With r²SCAN+rVV10, we obtain for C21H14O5 (space group P-1) a shortest C–H bond length of 1.08 Å, a shortest C–O bond length of 1.22 Å and a dNN(C–C) of 1.36 Å.